Simulation summary

Q: What does r²SCAN give for cubic Pa2Ru6P [Fm-3m, No. 225]?
A: The colour parameter L* is 76, the a* coordinate in CIELAB color space is 3, the CIELAB b* (+ yellow, − blue) is -2 and the CIELAB chroma C* is 4.

Task: estimate the r²SCAN+U result for V2O(PO4)2 [Pnma].
Answer: energy above the hull (EAH) 64 meV atom⁻¹ and density 3.13 g/cm^3

Task: estimate the r²SCAN result for Ti8TaNb6 [R-3].
Answer: incompressibility 128 GPa

Q: What does SevenNet-0 (machine-learned potential) give for tetragonal PbHgZnTe3 [I4mm, No. 107] (at 1 GPa)?
A: The volume per atom is 29 Å3/atom.